formula  symmetry  theory  result
Pd7SnP2  I4/mmm  DFT-r2SCAN  Pd 4d orbital occupancy per atom 9.2; centroid of the occupied Pd 4d PDOS (EF = 0) -3.56 eV; Sn 5s orbital occupancy per atom 1.4; centroid of the occupied Sn 5s PDOS (EF = 0) -8.09 eV; Sn 5p orbital occupancy per atom 2.6; centroid of the occupied Sn 5p PDOS (EF = 0) -4.22 eV
τ-boride U2Co21B6  -  DFT-r2SCAN  U 6d orbital occupancy per atom 3.8; centroid of the occupied U 6d PDOS (EF = 0) -3.83 eV; U 5f orbital occupancy per atom 2.9; centroid of the occupied U 5f PDOS (EF = 0) -1.97 eV; Co 3d orbital occupancy per atom 7.8; centroid of the occupied Co 3d PDOS (EF = 0) -2.59 eV
CaWON2  Pmc2_1  DFT-r2SCAN  W 5d orbital occupancy per atom 3.4; normalized first moment of the occupied W 5d projected density of states about the VBM -4.42 eV; O 2p orbital occupancy per atom 5.1; normalized first moment of the occupied O 2p projected density of states about the VBM -3.32 eV; N 2p orbital occupancy per atom 4.2; normalized first moment of the occupied N 2p projected density of states about the VBM -2.78 eV
Y2SnTe  R-3m  r2SCAN+rVV10  Y 4d orbital occupancy per atom 2.0; centroid of the occupied Y 4d PDOS (EF = 0) -2.37 eV; Sn 5s orbital occupancy per atom 1.4; centroid of the occupied Sn 5s PDOS (EF = 0) -7.04 eV; Sn 5p orbital occupancy per atom 3.3; centroid of the occupied Sn 5p PDOS (EF = 0) -1.41 eV
Mg3Ag4Al  I4/mmm  DFT-r2SCAN  Ag 4d orbital occupancy per atom 9.8; centroid of the occupied Ag 4d PDOS (EF = 0) -5.62 eV; Al 3p orbital occupancy per atom 3.2; centroid of the occupied Al 3p PDOS (EF = 0) -3.21 eV
ScZr3Pd12  P4/mmm  DFT-r2SCAN  Sc 3d orbital occupancy per atom 1.7; centroid of the occupied Sc 3d PDOS (EF = 0) -2.85 eV; Zr 4d orbital occupancy per atom 2.8; centroid of the occupied Zr 4d PDOS (EF = 0) -3.42 eV; Pd 4d orbital occupancy per atom 9.3; centroid of the occupied Pd 4d PDOS (EF = 0) -3.39 eV
ScHf2ZrAs4  P2/m  DFT-r2SCAN  Sc 3d orbital occupancy per atom 1.9; centroid of the occupied Sc 3d PDOS (EF = 0) -3.22 eV; Hf 5d orbital occupancy per atom 3.0; Zr 4d orbital occupancy per atom 3.1; centroid of the occupied Zr 4d PDOS (EF = 0) -3.39 eV; As 4s orbital occupancy per atom 1.5
C12H18N2Zn  P-1  r2SCAN+rVV10  C 2p orbital occupancy per atom 2.9; normalized first moment of the occupied C 2p projected density of states about the VBM -5.04 eV
PbGaO(BO3)  Pnma  DFT-r2SCAN  Ga 4p orbital occupancy per atom 0.8; normalized first moment of the occupied Ga 4p projected density of states about the VBM -4.31 eV; B 2p orbital occupancy per atom 1.1; normalized first moment of the occupied B 2p projected density of states about the VBM -4.54 eV; O 2p orbital occupancy per atom 4.9; normalized first moment of the occupied O 2p projected density of states about the VBM -2.90 eV
BaCa4Rh2  Ima2  DFT-r2SCAN  Ba 5p orbital occupancy per atom 6.0; centroid of the occupied Ba 5p PDOS (EF = 0) -14.05 eV; Rh 4d orbital occupancy per atom 9.1; centroid of the occupied Rh 4d PDOS (EF = 0) -1.73 eV
Fe2Pt9In  P4/mmm  DFT-r2SCAN  In 5p orbital occupancy per atom 2.1; centroid of the occupied In 5p PDOS (EF = 0) -4.73 eV
C9H6FNO2  P2_1/c  r2SCAN+rVV10  C 2p orbital occupancy per atom 2.6; normalized first moment of the occupied C 2p projected density of states about the VBM -5.22 eV; H 1s orbital occupancy per atom 0.6; normalized first moment of the occupied H 1s projected density of states about the VBM -6.90 eV; O 2p orbital occupancy per atom 4.6; normalized first moment of the occupied O 2p projected density of states about the VBM -4.65 eV